Calculated properties

1. La3CoWO6S3 (P63/m, hexagonal), N dopant on an O site (N_O): r²SCAN with HSE06 band edges (remark: further charges may be stable) spectral width of the emission at room temperature (e⁻ capture, initial q = 0) 0.36 eV
2. B-Ta2O5, Al dopant on a Ta site (Al_Ta): r²SCAN with HSE06 band edges (remark: further charges may be stable) spectral width of the emission at room temperature (e⁻ capture, initial q = -1) 0.82 eV
3. Ca6HfO8 (Fm-3m), O vacancy, site 24e at 0.22 0 0: r²SCAN with HSE06 band edges (remark: further charges may be stable) spectral width of the emission at room temperature (e⁻ capture, initial q = +2) 0.61 eV
4. Ca3MgO4 (Cmmm, orthorhombic), Li dopant on a Mg site (Li_Mg): r²SCAN with HSE06 band edges (remark: further charges may be stable) spectral width of the emission at room temperature (e⁻ capture, initial q = 0) 0.64 eV
5. wurtzite-derived Zn3WN4, Mn dopant on a Zn site (Mn_Zn), site 4b at 0.25 0.33 0.5: r²SCAN with HSE06 band edges spectral width of the emission at room temperature (e⁻ capture, initial q = +1) 0.49 eV
6. Ca4(CN2)N2 (Pnma, orthorhombic), Ca vacancy (V_Ca), site 4c at 0.38 0.25 0.88: r²SCAN with HSE06 band edges spectral width of the emission at room temperature (e⁻ capture, initial q = -1) 0.44 eV
7. zinc-blende aluminum nitride, Pr replacing Al: r²SCAN with HSE06 band edges spectral width of the emission at room temperature (e⁻ capture, initial q = +1) 0.56 eV
8. B2CS (I-42d), C vacancy: r²SCAN with HSE06 band edges (remark: further charges may be stable) free-to-bound emission linewidth at room temperature (hole capture in charge state +1) 0.40 eV
9. C2H8NNaO6P2 (P-1), Na vacancy: r²SCAN+rVV10 with HSE06 band edges (remark: further charges may be stable) spectral width of the emission at room temperature (e⁻ capture, initial q = 0) 1.07 eV
10. Mg2SnGeP4 (I-4, tetragonal), Mg vacancy (V_Mg), site 2a at 0 0 0: r²SCAN with HSE06 band edges spectral width of the emission at room temperature (e⁻ capture, initial q = -1) 0.29 eV
11. Zn3P2S8 (P-4n2, tetragonal), Zn vacancy (V_Zn), site 2a at 0 0 0: r²SCAN with HSE06 band edges (remark: further charges may be stable) spectral width of the emission at room temperature (e⁻ capture, initial q = -1) 0.45 eV
12. Na2Li(NH2)3 (P42/m), Na vacancy, site 2a at 0 0 0: r²SCAN with HSE06 band edges (remark: further charges may be stable) spectral width of the emission at room temperature (e⁻ capture, initial q = 0) 0.71 eV
13. fergusonite LuNbO4, Ce dopant on a Lu site (Ce_Lu): r²SCAN with HSE06 band edges (remark: further charges may be stable) free-to-bound emission linewidth at room temperature (hole capture in charge state 0) 0.57 eV
14. CaMg(AsO4)F (C2/c), Ca vacancy: r²SCAN with HSE06 band edges spectral width of the emission at room temperature (e⁻ capture, initial q = -1) 0.81 eV
15. Ag2HgSnTe3S (Cm, monoclinic), Sb dopant on a Sn site (Sb_Sn): r²SCAN+rVV10 with HSE06 band edges free-to-bound emission linewidth at room temperature (hole capture in charge state 0) 0.19 eV
16. monoclinic Li3BN2, B vacancy (V_B): r²SCAN with HSE06 band edges (remark: further charges may be stable) free-to-bound emission linewidth at room temperature (hole capture in charge state 0) 0.73 eV
17. NaP (P212121), Si on P's site, site 4a at 0.15 0.18 0.12: r²SCAN with HSE06 band edges spectral width of the emission at room temperature (e⁻ capture, initial q = 0) 0.26 eV
18. ZnAs2O4 (P21/c), Li on Zn's site: r²SCAN+rVV10 with HSE06 band edges (remark: further charges may be stable) spectral width of the emission at room temperature (e⁻ capture, initial q = 0) 0.63 eV
19. KDyS2 (R-3m, rhombohedral), K antisite on the Dy site (K_Dy): r²SCAN+rVV10 with HSE06 band edges (remark: further charges may be stable) spectral width of the emission at room temperature (e⁻ capture, initial q = -1) 0.40 eV
20. α-AlF3 (R-3c, rhombohedral), Be dopant on an Al site (Be_Al): r²SCAN with HSE06 band edges (remark: further charges may be stable) spectral width of the emission at room temperature (e⁻ capture, initial q = 0) 0.94 eV
21. cubic diamond (C), Sn at a substitutional site (Sn_C): DD-RSH-CAM spectral width of the emission at room temperature (e⁻ capture, initial q = +1) 0.38 eV
22. monoclinic SiAs (C2/m), As vacancy, site 4i at 0.35 0 0.95: r²SCAN+rVV10 with HSE06 band edges (remark: further charges may be stable) spectral width of the emission at room temperature (e⁻ capture, initial q = 0) 0.23 eV
23. Rb2Te3 (Pnma, orthorhombic), Se dopant on a Te site (Se_Te), site 4c at 0.01 0.25 0.7: r²SCAN+rVV10 with HSE06 band edges free-to-bound emission linewidth at room temperature (hole capture in charge state -2) 0.28 eV
24. α-Bi2Mo3O12, C dopant on an O site (C_O), site 4e at 0.38 0.21 0.43: r²SCAN with HSE06 band edges free-to-bound emission linewidth at room temperature (hole capture in charge state -2) 0.57 eV
25. SrMgB2O5 (P21/c), O vacancy, site 4e at 0.15 0.62 0.87: r²SCAN with HSE06 band edges spectral width of the emission at room temperature (e⁻ capture, initial q = +1) 0.90 eV
26. ScInS3 (Cmc21, orthorhombic), S antisite on the In site (S_In): r²SCAN+rVV10 with HSE06 band edges spectral width of the emission at room temperature (e⁻ capture, initial q = 0) 0.46 eV
27. Sr3GaN3 (P63/m, hexagonal), N antisite on the Ga site (N_Ga): r²SCAN with HSE06 band edges free-to-bound emission linewidth at room temperature (hole capture in charge state 0) 0.38 eV
28. Sr3WO6 (R-3, rhombohedral), N dopant on an O site (N_O), site 18f at 0.03 0.17 0.9: r²SCAN with HSE06 band edges (remark: further charges may be stable) spectral width of the emission at room temperature (e⁻ capture, initial q = 0) 0.71 eV
29. Zn2Si2SbAs3 (C2), Si vacancy: r²SCAN with HSE06 band edges (remark: further charges may be stable) free-to-bound emission linewidth at room temperature (hole capture in charge state -2) 0.22 eV
30. thortveitite-type Zn2P2O7, Al dopant on a Zn site (Al_Zn): r²SCAN with HSE06 band edges (remark: further charges may be stable) free-to-bound emission linewidth at room temperature (hole capture in charge state 0) 0.84 eV
31. PbTiO3 (C2/c), Nb on Ti's site, site 4e at 0 0.7 0.25: r²SCAN with HSE06 band edges free-to-bound emission linewidth at room temperature (hole capture in charge state 0) 0.60 eV
32. Ca6GaN5 (P63/mcm, hexagonal), C dopant on a N site (C_N), site 6g at 0.7 0 0.25: r²SCAN with HSE06 band edges free-to-bound emission linewidth at room temperature (hole capture in charge state -1) 0.42 eV